{"compound": "HgCN2", "space_group": "P21/c", "method": "LDA", "remark": "doubtful: it includes the strain energy of another functional's geometry", "energy of formation [eV/atom]": 0.32, "observed": "HgCN2 (phase not stated): formation enthalpy 276 kJ/mol (298 K)"}
{"compound": "SrYB12", "space_group": "Fm-3m", "method": "r²SCAN", "energy of formation [eV/atom]": -0.50}
{"compound": "Pt2AuCu2Pd3", "space_group": "C2/m", "method": "r²SCAN", "shortest distance from Pd to its first shell of neighbours [Å]": 2.721, "longest distance from Pd to its first shell of neighbours [Å]": 2.760}
{"compound": "Ba2In2Ge", "space_group": "C2/m", "method": "r²SCAN", "calculated band gap [eV]": 0.00}